Computed values

Task: estimate the DFT (PBEsol) result for TaNbSb2 (space group Imm2).
Answer: conventional cell volume 165.4 Å³ and number of formula units Z 2

Task: estimate the MS0 result for LuHg$_{2}$AgSe$_{2}$S$_{2}$ (space group Cm).
Answer: unit-cell volume (16 atoms) 436.3 Å³ and volume per atom 27.27 Å³

Q: What does EAM (force field) give for Ti4MoCu3 (space group P4/mmm)?
A: The volume of the unit cell (Z = 1) is 121.9 Å³.

Q: What does PET-OMat-S (machine-learned potential) give for Mn$_{2}$S$_{3}$ (space group R$\bar{3}$c) (remark: not the ground state)?
A: The unit cell volume (hexagonal axes) is 460.3 Å³ and the number of atoms in the cell is 30.

Task: estimate the DFT (r2SCAN) result for Zn$_{2}$Cu$_{3}$S$_{5}$ (space group P6$_{3}$/mmc).
Answer: volume of the unit cell (20 atoms) 360.2 Å³

Task: estimate the hybrid DFT (HSE06) result for LiNCO (space group R3m).
Answer: unit cell volume (hexagonal axes) 132.6 Å³, number of atoms in the cell 12 and volume per atom 11.05 Å³

Q: What does DFT (PBE) give for LaB$_{5}$P (space group P4mm)?
A: The unit cell volume is 85.12 Å³ and the number of formula units Z is 1.

Q: What does hybrid DFT (HSE06) give for SrSm2BeO5 (space group Pmc21)?
A: The volume of the unit cell is 442.4 Å³, the number of formula units Z is 4 and the volume per atom is 12.29 Å³.

Task: estimate the r2SCAN+SOC result for W$_{2}$GaCuO$_{6}$ (space group R3).
Answer: conventional cell volume (hexagonal axes, 30 atoms) 313.4 Å³

Q: What does rVV10 give for ZrSHCl (space group R3m)?
A: The unit cell volume (hexagonal axes) is 207.6 Å³ and the number of formula units Z is 3.

Q: What does r2SCAN+rVV10 give for CsSi (space group C2/c)?
A: The unit cell volume is 1226 Å³, the number of atoms in the cell is 32 and the volume per atom is 38.31 Å³.

Q: What does DFT (r2SCAN) give for 2H delafossite AlCuO$_{2}$?
A: The cell volume V (Z = 2) is 79.20 Å³.

Task: estimate the r2SCAN+SOC result for SnY$_{6}$SiC$_{2}$ (space group Fm$\bar{3}$m).
Answer: conventional cell volume 909.0 Å³ and number of formula units Z 4

Q: What does DFT (r2SCAN) give for NaRb$_{2}$BN$_{2}$ (space group I4/mmm)?
A: The unit cell volume (12 atoms) is 257.9 Å³.

Q: What does r2SCAN+rVV10 give for Ba$_{2}$GeTe$_{2}$S$_{2}$ (space group P2$_{1}$/m)?
A: The volume of the unit cell is 445.6 Å³ and the number of formula units Z is 2.

Task: estimate the DFT (r2SCAN) result for MnTi$_{6}$Ge (space group Pmma).
Answer: conventional cell volume (Z = 2) 263.2 Å³ and volume per atom 16.45 Å³